C₁₇H₁₆O₂ (No. 4); r²SCAN+rVV10; electron density-of-states effective mass: 13 m_0; effective conduction band density of states (300 K): 1.2e+21 cm^-3; energy separation between the two lowest conduction bands: 0.00 eV; effective mass of holes: 21 m_0; valence band DOS mass: 10 m_0; effective density of states in the valence band at 300 K: 8.4e+20 cm^-3
MgS₈Sc₃Y₃ (No. 166); r²SCAN; Y 4d contribution to N(EF) in states per eV per Y atom: 0.45; Sc 3d contribution to N(EF) in states per eV per Sc atom: 0.75; S 3p contribution to N(EF) in states per eV per S atom: 0.049
Co₂MnZn₃ (No. 65); PBEsol+DMFT; largest paramagnetic-state d-shell local moment at long times: 3.122 Bohr magnetons; largest instantaneous d-shell moment m_inst: 3.326 Bohr magnetons
HfTiFe4 (F-43m); r²SCAN; saturation magnetic polarisation Js: 0.99 T; P(EF): 4 %
Co₂In₂Pd₃ (No. 12), -3% (100) biaxial strain; GGA-PBEsol; average volume per atom: 14.6 A^3/atom
Fe3Rh2 (I4/mmm); r²SCAN+SOC; dimensionless magnetic hardness (κ): 0.32; theoretical maximum energy product: 545 kJ/m³; spin magnetisation: 2.04 T; vs observed: Fe0.6Rh0.4 (alloy): saturation moment per atom = 2.26 μB (0 K)
NpO₆RbW (No. 74); r²SCAN; electron effective mass m*: 1.40 m_0
AlAsSe₃ (No. 12); r²SCAN+rVV10; average QTAIM atomic volume of Al: 6.1 Å3; average QTAIM atomic volume of As: 25.2 Å3; average QTAIM atomic volume of Se: 33.6 Å3